DFT results

r²SCAN+rVV10 gives I4$_1$/amd Sn(110) on a Pnma SrCaGe(001) substrate (remark: this method failed a lab check: work of separation) a work of separation W$_{sep}$ of 1.51 J/m².
r²SCAN+rVV10 gives Fm-3m Xe(110) on F-43m ScNiBi(110) a work of separation W$_{sep}$ of 0.268 J/m², a smallest cross-interface atomic separation of 3.23 Å and a dipole potential step across the interface of -1.10 eV.
r²SCAN+rVV10 gives C2/m Ni$_3$Sn$_4$(100) on a Pnma BaH$_2$(100) substrate (remark: this method failed a lab check: work of separation) a work of separation W$_{sep}$ of 1.81 J/m².
r²SCAN+rVV10 gives R-3m Cs2O(0001) on P43212 ZnP2(001) a work of separation W$_{sep}$ of 0.325 J/m², a smallest cross-interface atomic separation of 3.57 Å and a dipole potential step across the interface of -1.88 eV.
r²SCAN+rVV10 gives R$\bar{3}$ ZnSnF$_6$(01$\bar{1}$2) on an I$\bar{4}$2m Cu$_2$CdSnTe$_4$(101) substrate a work of separation W$_{sep}$ of 0.42 J/m², a smallest cross-interface atomic separation of 2.21 Å and a dipole potential step across the interface of 1.44 eV.
r²SCAN+rVV10 gives I4$_1$/amd TiO$_2$(101) on a F$\bar{4}$3m CdSe(110) substrate a work of separation W$_{sep}$ of 0.33 J/m², a smallest cross-interface atomic separation of 2.40 Å and a dipole potential step across the interface of -0.01 eV.
r²SCAN+rVV10 predicts that I4/m Nb$_5$Se$_4$(100) on a R$\bar{3}$c GaF$_3$(10$\bar{1}$4) substrate (remark: this method failed a lab check: work of separation) has a work of separation W$_{sep}$ of 0.863 J/m².
r²SCAN+rVV10 predicts that P$\bar{6}$m2 WC(10$\bar{1}$1) on a Pnma Ni$_2$Si(100) substrate has a work of separation W$_{sep}$ of 4.56 J/m², a smallest cross-interface atomic separation of 1.90 Å and a ΔΦ (film relative to the substrate) of -0.645 eV.
r²SCAN+rVV10 predicts that P4$_2$/mnm IrO$_2$(100) on a C2/m Pt$_3$Si(10$\bar{1}$) substrate has a work of separation W$_{sep}$ of 2.56 J/m², a smallest cross-interface atomic separation of 1.69 Å and a ΔΦ (film relative to the substrate) of 1.03 eV.
r²SCAN+rVV10 predicts that R$\bar{3}$m Sb(0001) on a P4$_2$/mnm GeO$_2$(100) substrate (remark: this method failed a lab check: work of separation) has a work of separation W$_{sep}$ of 0.307 J/m².
r²SCAN+rVV10 predicts that Pmmn TaNi$_3$(010) on a P6/mmm NbB$_2$(10$\bar{1}$1) substrate has a work of separation W$_{sep}$ of 4.28 J/m², a smallest cross-interface atomic separation of 1.96 Å and a ΔΦ (film relative to the substrate) of 0.303 eV.
r²SCAN+rVV10 predicts that I4$_1$/amd Sn(101) on a Pm$\bar{3}$m LaPd$_3$(111) substrate, lattice match 3 has a work of separation W$_{sep}$ of 2.14 J/m², a smallest cross-interface atomic separation of 2.65 Å and a ΔΦ (film relative to the substrate) of 0.395 eV.
r²SCAN+rVV10 gives a film of Ni(001) on Ta-terminated TaN(10$\bar{1}$2) (tungsten carbide type) a work of separation W$_{sep}$ of 4.70 J/m², a W$_{adh}$ (upper limit 2 × metal surface energy) of 4.70 J/m², a contact angle θ of 52.1 deg and an interfacial separation of 1.08 Å.
r²SCAN+rVV10 predicts that R-3m GeSb2Te4(0001) on Fddd RuAl2(111) has a work of separation W$_{sep}$ of 1.30 J/m² and a smallest cross-interface atomic separation of 2.63 Å.
r²SCAN+rVV10 predicts that Fm$\bar{3}$m KCl(100) on a Pm$\bar{3}$m RbCaF$_3$(100) substrate has a work of separation W$_{sep}$ of 0.686 J/m², a smallest cross-interface atomic separation of 2.72 Å and a dipole potential step across the interface of 1.10 eV.
r²SCAN+rVV10 gives Fd$\bar{3}$m YRh$_2$(111) on an I4/mmm MoSi$_2$(110) substrate a work of separation W$_{sep}$ of 3.50 J/m², a smallest cross-interface atomic separation of 2.37 Å and a ΔΦ (film relative to the substrate) of -0.79 eV.